tetragonal Ta$_{4}$NiP (space group #124) was studied in PBEsol + SOC, where its plasma energy ħω_p along a equals 2.5 eV and its Drude plasma energy ħω_p in the c direction equals 3.4 eV. Within r²SCAN, TaIr2 (space group Cmcm) is found to have a heat of formation of -0.54 eV per atom. Within linear response in r²SCAN, TiNb3V7Mo (space group R3m) (spin-orbit: if heavy) is found to have a λ$_{ep}$ of 0.79. monoclinic Zr$_{4}$Co$_{3}$Ge (space group #6) was studied in r²SCAN, where its number of 4p electrons per germanium atom in filled states equals 3.2 and its normalized first moment of the occupied Ge 4p projected density of states about E$_{F}$ equals -3.09 eV. Within HSE06 + SOC, electrons in AgIn5Se4S4 (space group P-42m) is found to have a peak thermoelectric power factor per relaxation time at 300 K of 1.7 ×10¹⁰ W/(m K² s), a peak thermoelectric power factor per relaxation time at 600 K of 4.6 ×10¹⁰ W/(m K² s) and a peak thermoelectric power factor per relaxation time at 900 K of 8.2 ×10¹⁰ W/(m K² s). rhombohedral Rb$_{2}$NpW$_{3}$O$_{12}$ (space group #166) was studied in r²SCAN+U, where its heat of formation equals -2.47 eV per atom. Within r²SCAN, trigonal WV$_{3}$N$_{4}$ (space group #156) is found to have a bulk resistivity at room temperature of 113.0 μΩ·cm. orthorhombic UO$_{2}$(NO$_{3}$)$_{2}$·6H$_{2}$O (space group #36) was studied in r²SCAN+rVV10, where its heat of formation equals -1.20 eV per atom. When UO2(NO3)2·6H2O (Cmc21) is measured, the formation enthalpy is -3167.5 kJ/mol for UO2(NO3)2(H2O)6 (single crystal, 298.15 K, solution calorimetry). Within r²SCAN, LaMnInS3 (lanthanum manganese indium sulfide) (space group Pnma) is found to have a cell volume per atom of 24.6 Å³ per atom. tetragonal CaCuMg$_{6}$O$_{8}$ (space group #123) was studied in r²SCAN+U, where its unscreened Drude ħω_p equals 1.29 eV, its minimum principal-axis bare plasma energy ħω_p,min equals 0.17 eV, its first (lowest) plasmon energy equals 19.83 eV, its onset of interband transitions equals 0.63 eV, its total solar absorptance of an opaque surface equals 90 % and its visible transmittance T$_{vis}$ at a film thickness of 10 nm equals 95 %. Within r²SCAN, Cu3AgAu4 (space group Pmma) is found to have a heat of formation of -0.02 eV per atom. Sc4PS3 (space group Cmmm) was studied in r²SCAN, where its visible transmittance T$_{vis}$ at a film thickness of 10 nm equals 79 %, its energy width ΔE of the hyperbolic window equals 0.00 eV and its average interband ε₂ between 800 and 2500 nm equals 12.